Computed values

crystal, space group, method, volume of the unit cell (13 atoms) [Å³], volume per atom [Å³]
CaMg2As2O8, P-3, r2SCAN, 189.8, 14.60